First-principles data

Calculations on AgO₂Pd (space group Pmmm, No. 47) ((001) plane strained biaxially by +2%) with BEEF-vdW yield a frequency of the lowest Γ-point optical mode (negative values denote imaginary frequencies) of 105.2 1/cm.

With HSE06, we obtain for HfN₃Sc₂ (space group Immm, No. 71) a frequency of the lowest Γ-point optical mode (negative values denote imaginary frequencies) of 187.8 1/cm.

With PBEsol, we obtain for V3GaO8 (space group Cm) (-1.2% uniaxial strain along [010]) a frequency of the lowest Γ-point optical mode (negative values denote imaginary frequencies) of 133.4 1/cm.

Calculations on AlO₂STi₄ (space group P6̄m2, No. 187) with PBEsol yield a frequency of the lowest Γ-point optical mode (negative values denote imaginary frequencies) of 115.6 1/cm, a phonon-limited in-plane resistivity ρ_ab at room temperature of 110.5 uOhm cm, a phonon-limited electrical resistivity ρ_c at room temperature of 117.6 uOhm cm, an electron-phonon coupling constant λ of 0.736 and a mean free path of electrons at room temperature of 2.110 nm.